Calculated properties

Ti5Mo4Ni (P4/mmm) / PET-OMat-S (machine-learned potential) / volume of the unit cell: 153.8 Å³ / number of formula units Z: 1
GeSi4C5 (P3m1) / PET-OMAD-S (machine-learned potential) / unit-cell volume: 106.5 Å³ / number of formula units Z: 1
KHoTe2 (R-3m) / r2SCAN+rVV10 / conventional cell volume (hexagonal axes): 413.8 Å³ / number of formula units Z: 3
Ni6La2B (R-3m) / r2SCAN meta-GGA / conventional cell volume (hexagonal axes): 381.5 Å³ / number of formula units Z: 3